DFT results

Task: estimate the HSE06 hybrid DFT result for H_i–H_i in h-boron nitride (P63/mmc, No. 194) (remark: shallow levels aren't counted).
Answer: minimum stable charge -2 e

Task: estimate the HSE06 hybrid DFT result for Be on Ga's site next to Ca on Ga's site in wurtzite GaN (P63mc) (remark: shallow levels aren't counted).
Answer: minimum stable charge -2 e

Q: What does HSE06 hybrid DFT give for B on Ge's site in alpha-quartz GeO2 (P3121) (remark: shallow levels aren't counted)?
A: The minimum stable charge is -1 e.

Task: estimate the HSE06 hybrid DFT result for La_Zr–Ta_Zr in monoclinic zirconium(IV) oxide (P21/c, No. 14) (remark: shallow levels aren't counted).
Answer: minimum stable charge -1 e

Task: estimate the HSE06 hybrid DFT result for Mg_Cu–Mg_Cu in cuprite red copper oxide (remark: the host may rearrange around Mg_Cu–Mg_Cu(0); shallow levels aren't counted).
Answer: minimum stable charge 0 e

Q: What does HSE06 hybrid DFT give for Sc vacancy in cubic Sc2O3 (Ia-3) (remark: shallow levels aren't counted)?
A: The minimum stable charge is -3 e.